First-principles data

Task: estimate the r²SCAN result for Ni2GeAs (space group P-6m2).
Answer: magnetic moment per formula unit 0.00 μB

Task: estimate the r²SCAN+rVV10 result for rhombohedral ZIS (space group R3m).
Answer: magnetic moment per formula unit 0.00 μB

Q: What does r²SCAN give for La3Si2 (space group P4/mbm)?
A: The magnetic moment per formula unit is 0.67 μB.

Q: What does r²SCAN give for BaLa5Ga3 (space group Pmc21) (remark: the magnetic order is undecided)?
A: The magnetic moment per formula unit is 1.96 μB.